Computed values

Task: estimate the PBE result for HgZnS₂ (R3m).
Answer: unit cell volume (hexagonal axes) 280.3 Å³, number of formula units Z 3 and volume per atom 23.36 Å³

Q: What does CHGNet 0.3.0 (machine-learned potential) give for Rb2CsKAg4S4 (C2/m)?
A: The unit cell volume is 692.9 Å³ and the number of formula units Z is 2.